compound  symmetry  theory  result
B<sub>4</sub>MnSc  Cmmm  DFT-LDA  depth of absorption at 30.4 nm by TDDFT 11.2 nm; depth of absorption at 58.4 nm by TDDFT 8.4 nm; reflectance at 30.4 nm by TDDFT 2.81 %; reflectance at 58.4 nm by TDDFT 28.2 %
BIr<sub>2</sub>Pt<sub>2</sub>  P3m1  DFT-LDA  depth of absorption at 30.4 nm by TDDFT 11.4 nm; depth of absorption at 58.4 nm by TDDFT 4.0 nm; reflectance at 30.4 nm by TDDFT 2.72 %; reflectance at 58.4 nm by TDDFT 31.3 %
AlV<sub>5</sub>  P-3m1  DFT-LDA  depth of absorption at 30.4 nm by TDDFT 20.7 nm; depth of absorption at 58.4 nm by TDDFT 14.3 nm; reflectance at 30.4 nm by TDDFT 0.58 %; reflectance at 58.4 nm by TDDFT 12.7 %
NiS<sub>6</sub>V<sub>3</sub>  P-1  DFT-LDA  depth of absorption at 30.4 nm by TDDFT 43.0 nm; depth of absorption at 58.4 nm by TDDFT 10.2 nm; reflectance at 30.4 nm by TDDFT 0.17 %; reflectance at 58.4 nm by TDDFT 23.2 %; depth of absorption at 30.4 nm over that at 58.4 nm 4.2